Simulation summary

formula & symmetry & functional & thermal expansion coefficient along the a axis at room temperature [10⁻⁶/K] & axial thermal expansivity (1/b)(db/dT) at room temperature [10⁻⁶/K] & linear thermal expansion coefficient along the c axis at room temperature [10⁻⁶/K] \\
\hline
orthorhombic Ti5B6 & Cmmm & r2SCAN & 4.9 & 6.5 & 6.0 \\